GFN1-xTB (tight binding) gives palladium (Pd) (Fm$\bar{3}$m, No. 225) (under +3.38% shear between [110] and [001]) a total energy per atom referenced to zero strain of 0.770 meV per atom and a shear stress σ$_{s}$ of 0.712 GPa.
GGA-PBEsol predicts that TaNbGe (P3m1, No. 156) has a min. optical phonon freq. at Γ (imag. as negative) of 133.2 cm^-1, a phonon-limited basal-plane resistivity at 300 K of 27.44 μΩ-cm, a c-axis electron-phonon resistivity at 300 K of 28.10 μΩ-cm, a λ$_{e}$-ph of 0.571 and an electronic mean free path at T = 300 K of 6.081 nm.